According to PET-OMAD-S (machine-learned potential), Bi$_2$Pb$_2$Ca (P-3m1) has a lowest zone-center optical phonon frequency (negative if imaginary) of 33.54 cm⁻¹.
According to LDA, TaSeS (R3m) has an average volume per atom of 19.4 Å^3/atom.
At the r2SCAN+rVV10 level, SnInPt (F-43m) shows a computed band gap E$_g$ of 0.00 eV.
According to r²SCAN, In$_5$IrLa (P4/mmm) has a net spin moment of 0.00 Bohr magnetons per atom.
At the r²SCAN level, NaRe3O2N4 (C2/c) (no spin) shows a density ρ of 8.74 g/cm3 and an E$_{coh}$ per atom of 5.54 eV/atom.
According to r²SCAN, W$_2$Nb (I4/mmm) has a lowest zone-center optical phonon frequency (negative if imaginary) of 158.4 cm⁻¹.
At the HSE06+D3 level, Bi$_2$S$_2$IBr (P2$_1$/m) shows an average volume per atom of 31.1 Å^3/atom.
According to r2SCAN+rVV10, BiSb (R3m) (remark: doubtful: it includes the strain energy of another functional's geometry) has a ΔE$_f$ of -0.01 eV/atom.
At the r²SCAN level, Si: silicon with 1 Ge and 1 Sb added, and 3 Si removed, in charge state −1, structure e4d7e5 shows an energy relative to the starting structure of -0.90 eV.
At the MACE-MPA-0+D3(BJ) (machine-learned potential) level, a sheet of BiSb3Se3Te3 (Cm) (2 layers) shows a cleaving energy of 0.45 J/m^2.
According to LDA, AlGa$_2$P$_2$Sb (I-4m2) has a computed lowest direct bandgap of 0.554 eV.
At the r2SCAN+U level, CoBiF$_6$ (P2/c) shows a net spin moment of 0.00 Bohr magnetons per atom.
At the GGA-PBE level, Hf$_2$GeSiO$_8$ (I-4) (remark: doubtful) shows a harmonic mean of the directional hole effective masses of 1.504 mₑ.
According to spin-polarised G0W0 from r2SCAN (with PBE+U's spin-orbit coupling added), Li2CrVO4 (P2/m) (start: r²SCAN) has an E$_g$ (r²SCAN+G₀W₀+SOC) of 1.32 eV, an exchange splitting of the conduction band edge from G0W0 on top of r2SCAN including spin-orbit coupling of 0.82 eV and an E(lowest empty d) − E$_{CBM}$ (G₀W₀/r²SCAN + SOC) of 0.00 eV.
At the HSE level, tetragonal perovskite TiPbO$_3$ (biaxially strained by -3% in the (001) plane) shows a computed band gap E$_g$ of 3.02 eV.
At the GGA-PBEsol level, tetragonal Pt$_2$Si (shear strain of +2.25% between the [100] and [001] directions) shows a lowest zone-center optical phonon frequency (negative if imaginary) of 137.3 cm⁻¹, an electron-phonon coupling parameter of 0.264 and an electron MFP at 300 K of 35.97 nm.